{"compound": "hexagonal Hf₃Al₃C₅", "space_group": "P6₃/mmc", "system": "(101̄0) facet, outermost layer Al₂C (out of Hf₂Al₂C₃), subsurface AlC₂ (out of Hf₂Al₂C₄), 2 Hf (out of Hf₂Al₂C₃), Al₂C₃ (out of Hf₂Al₂C₃), Hf₂AlC₂ (out of Hf₂Al₂C₄), Hf₂C₂ (out of Hf₂Al₂C₃) and Hf₂Al₂C₃", "method": "r2SCAN", "outer atoms move out from slab middle (Al) [Å]": -0.16, "outer atoms move out from slab middle (C) [Å]": 0.05}
{"compound": "monoclinic SbTe₂Se₆", "space_group": "C2/m", "system": "(401̄) facet, outermost layer Se, subsurface Te, Se, Se and Sb", "method": "r2SCAN+rVV10", "outer atoms move out from slab middle (Se) [Å]": -0.12}
{"compound": "orthorhombic SrAg₂", "space_group": "Imma", "system": "(011) facet, outermost layer SrAg, subsurface Ag", "method": "r2SCAN", "outer atoms move out from slab middle (Ag) [Å]": -0.20, "outer atoms move out from slab middle (Sr) [Å]": 0.00}
{"compound": "orthorhombic NbIrGe", "space_group": "Pnma", "system": "(210) facet, outermost layer Ge, subsurface Nb", "method": "r2SCAN", "outer atoms move out from slab middle (Ge) [Å]": 0.04}
{"compound": "tetragonal Ba₃LaB₂₄", "space_group": "P4/mmm", "system": "(001) facet, outermost layer a half layer of Ba, subsurface B, 4 B, B, Ba, B, 4 B, B and La", "method": "r2SCAN", "outer atoms move out from slab middle (Ba) [Å]": -0.01}
{"compound": "Y₂ZnSe₄ spinel", "system": "(110) facet, outermost layer a half layer of YSe₂, subsurface YZnSe₂", "method": "r2SCAN+rVV10", "outer atoms move out from slab middle (Y) [Å]": -0.33}
{"compound": "rhombohedral Sr₂Zr₇O₁₆", "space_group": "R3̄", "system": "(0001) facet, outermost layer 3 O, subsurface 3 Zr", "method": "r2SCAN", "outer atoms move out from slab middle (O) [Å]": 0.04}
{"compound": "CaAu2", "space_group": "Imma", "system": "(001) surface, ending in Ca over 2 Au", "method": "r2SCAN", "outer atoms move out from slab middle (Ca) [Å]": -0.35}
{"compound": "monoclinic Fe(SeO₃)F", "space_group": "P2₁/c", "system": "(001) facet, outermost layer O, subsurface Se", "method": "r2SCAN+U", "outer atoms move out from slab middle (O) [Å]": -0.99}
{"compound": "orthorhombic CoSb₂", "system": "(010) facet, outermost layer Sb, subsurface Co", "method": "r2SCAN", "outer atoms move out from slab middle (Sb) [Å]": 0.04}
{"compound": "EuAl2Ge", "space_group": "Pnma", "system": "(100) surface, ending in Ge over EuAl", "method": "r2SCAN", "outer atoms move out from slab middle (Ge) [Å]": -0.02}
{"compound": "rossite CaV₂O₆·4H₂O", "system": "(010) facet, outermost layer H, subsurface O (out of OH), H (out of OH), H and O", "method": "r2SCAN", "outer atoms move out from slab middle (H) [Å]": 0.05}
{"compound": "cubic CeIr₂", "space_group": "Fd3̄m", "system": "(110) facet, outermost layer a half layer of CeIr, subsurface Ir", "method": "r2SCAN", "outer atoms move out from slab middle (Ce) [Å]": -0.17, "outer atoms move out from slab middle (Ir) [Å]": -0.40}
{"compound": "alpha-Mg₂C₃", "system": "(110) facet, outermost layer Mg, subsurface C", "method": "r2SCAN", "outer atoms move out from slab middle (Mg) [Å]": -0.19}
{"compound": "orthorhombic Nb₂CoSi₂", "space_group": "Immm", "system": "(112) facet, outermost layer Si, subsurface Nb", "method": "r2SCAN", "outer atoms move out from slab middle (Si) [Å]": 0.08}
{"compound": "monoclinic Bi₅Cu₄S₁₀", "space_group": "C2/m", "system": "(201̄) facet, outermost layer S, subsurface Bi", "method": "r2SCAN", "outer atoms move out from slab middle (S) [Å]": 0.41}
{"compound": "tetragonal Ba₂Zn₃As₂O₂", "space_group": "I4/mmm", "system": "(101) facet, outermost layer a half layer of ZnO, subsurface As", "method": "r2SCAN", "outer atoms move out from slab middle (Zn) [Å]": -0.31, "outer atoms move out from slab middle (O) [Å]": -0.22}
{"compound": "hexagonal Ca₂CuZn₂P₃", "space_group": "P6₃/mmc", "system": "(112̄0) facet, outermost layer Ca₂CuZn₂P₃, subsurface Ca₂CuZn₂P₃", "method": "r2SCAN", "outer atoms move out from slab middle (Ca) [Å]": -0.07, "outer atoms move out from slab middle (Cu) [Å]": -0.23, "outer atoms move out from slab middle (Zn) [Å]": -0.30, "outer atoms move out from slab middle (P) [Å]": 0.06}
{"compound": "ScRhGe", "space_group": "Pnma", "system": "(100) surface, ending in Sc over Rh", "method": "r2SCAN", "outer atoms move out from slab middle (Sc) [Å]": -0.28}
{"compound": "Al4TiO8", "space_group": "C2/m", "system": "(20-1) surface, ending in O over Al", "method": "r2SCAN", "outer atoms move out from slab middle (O) [Å]": 0.01}
{"compound": "LaCF", "space_group": "C2/m", "system": "(010) surface, ending in LaCF over LaCF", "method": "r2SCAN", "outer atoms move out from slab middle (La) [Å]": -0.26, "outer atoms move out from slab middle (C) [Å]": 0.01, "outer atoms move out from slab middle (F) [Å]": -0.01}
{"compound": "monoclinic InF₂", "space_group": "C2/c", "system": "(111) facet, outermost layer F, subsurface F and F", "method": "r2SCAN", "outer atoms move out from slab middle (F) [Å]": -0.15}
{"compound": "NiAs-type MoN", "space_group": "P6₃/mmc", "system": "(101̄0) facet, outermost layer N, subsurface 2 Mo", "method": "r2SCAN", "outer atoms move out from slab middle (N) [Å]": -0.17}
{"compound": "pseudobrookite Fe₂TiO₅", "system": "(110) facet, outermost layer 2 O, subsurface O", "method": "r2SCAN+U", "outer atoms move out from slab middle (O) [Å]": -0.01}